DFT results

the study of doping limits (r2SCAN+rVV10, against HSE06's band edges) run on Ag2ZnGeTe3S in Cm finished: EC − EF at the n-type doping limit = 0.27 eV, p-type Fermi-level pinning energy above the valence-band maximum = -0.46 eV